compound  space group  method  remark  result
Nb3Mo3CuAl  R3, rhombohedral  HSE06  -  unit-cell volume (hexagonal axes, Z = 3) 378.3 Å³
La2ScGaO6  P4/mmm, tetragonal  MACE-MPA-0 (machine-learned potential)  -  unit-cell volume (Z = 1) 127.4 Å³
SrCaPt2  Cmcm, orthorhombic  PBE  -  unit-cell volume (16 atoms) 402.2 Å³
NbMoRu  P4/nmm, tetragonal  SevenNet-l3i5 (machine-learned potential)  -  unit-cell volume (Z = 2) 97.16 Å³; volume per atom 16.19 Å³
Cs3PmAc2Se6  C2/m  r2SCAN+rVV10  -  unit-cell volume 880.1 Å³; number of formula units Z 2
Ta3Cr2Mo4  P-3m1, trigonal  MACE-MPA-0 (machine-learned potential)  -  unit-cell volume 140.5 Å³; number of formula units Z 1; volume per atom 15.61 Å³
CdI2-type palladium ditelluride  -  BEEF-vdW  -  unit-cell volume 78.30 Å³; number of formula units Z 1
CN2OS2  P212121, orthorhombic  PBEsol+D3  doubtful: it relaxed to a cell whose proportions differ from the given one's by over 8%  unit-cell volume 362.5 Å³; number of atoms in the cell 24
NbWSe4  Cm, monoclinic  rev-vdW-DF2  -  unit-cell volume 253.5 Å³; number of formula units Z 2; volume per atom 21.12 Å³
CrTiOCl7  Fmm2, orthorhombic  PBE  -  unit-cell volume 3353 Å³; number of atoms in the cell 80
Sc2SnTe4  Cmmm, orthorhombic  HSE12  -  unit-cell volume 415.7 Å³; number of formula units Z 2
Cd3Al2GaSb3Te3  Cm, monoclinic  PBEsol  -  unit-cell volume 751.5 Å³; number of formula units Z 2
Ge2SnTiO6  P4/mmm, tetragonal  PBE  -  unit-cell volume (10 atoms) 124.6 Å³
TiW  Pm-3m, cubic  RPBE  -  unit-cell volume 32.73 Å³; number of formula units Z 1
RuTi2  I4/mmm  GAM  -  unit-cell volume (6 atoms) 91.90 Å³
Zn4SeSTe2  C2  r2SCAN  -  unit-cell volume (16 atoms) 393.4 Å³
Sr2LuTaN4  P2/m, monoclinic  HSE06  -  unit-cell volume 113.9 Å³; number of atoms in the cell 8
LiYbO2  I41/amd  r2SCAN  -  unit-cell volume (Z = 4) 191.5 Å³
TaNbN2  Amm2  MACE-MPA-0 (machine-learned potential)  -  unit-cell volume 86.67 Å³; number of atoms in the cell 8; volume per atom 10.83 Å³
Cs2TiBr6 (cesium titanium bromide)  Fm-3m, cubic  PBE  -  unit-cell volume 1360 Å³; number of formula units Z 4
EuOI  P4/nmm  rev-vdW-DF2  -  unit-cell volume (Z = 2) 146.7 Å³
MgCr5Te6Se2  R3m, rhombohedral  SevenNet-0 (machine-learned potential)  -  unit-cell volume (hexagonal axes) 1091 Å³; number of atoms in the cell 42
Mn2Co21B6  Fm-3m, cubic  PBEsol  -  unit-cell volume (116 atoms) 1083 Å³
K2(SH)I  P21/m  r2SCAN+rVV10  -  unit-cell volume 305.2 Å³; number of formula units Z 2